In$_{3}$WO$_{7}$ (P1, triclinic) / HSE06 / calculated band gap 1.1 eV
RbPmTe2 (R-3m) / r2SCAN+rVV10 (remark: 4f levels left out) / calculated band gap 1.5 eV
InYTe$_{2}$ (P4/mmm, tetragonal) / HSE06 / calculated band gap 0.0 eV
Rb$_{4}$RhSCl$_{12}$ (P4/mmm, tetragonal) / r2SCAN+rVV10 / calculated band gap 0.0 eV
C$_{12}$H$_{2}$F$_{8}$N$_{2}$ (P2$_{1}$/c, monoclinic) / HSE06 / calculated band gap 2.8 eV
AgAuNiSn (P3m1, trigonal), under 10 GPa pressure / PBEsol+DMFT / calculated band gap 0.0 eV
BaNdMn$_{2}$O$_{5}$ (P4/mmm, tetragonal) / HSE06 (remark: 4f levels left out) / calculated band gap 0.0 eV
Fr(NH$_{3}$)NH$_{2}$ (Pnma, orthorhombic) / HSE06 / calculated band gap 3.5 eV
Ag3TeS (P-1) / r²SCAN / calculated band gap 0.0 eV
AlMo$_{5}$ (Cmmm, orthorhombic), (010) in-plane biaxial strain of +0.75% / HSEsol / calculated band gap 0.0 eV
Zn$_{3}$BeO$_{4}$ (I$\bar{4}$2m, tetragonal) / an optimally tuned hybrid with spin-orbit coupling / calculated band gap 4.3 eV
MgZnGa (F$\bar{4}$3m, cubic) / HSE06 / calculated band gap 0.0 eV